Computed values

orthorhombic Y3Pd3Zn8 [Immm, orthorhombic]; r²SCAN; plasma frequency 4.05 eV; rms Fermi velocity 5.17 ×10⁵ m/s; resistivity times mean free path 16.5 ×10⁻¹⁶ Ω m²; lowest plasma frequency 3.15 eV; highest plasma frequency 5.38 eV; resistivity times mean free path along best axis 9.65 ×10⁻¹⁶ Ω m²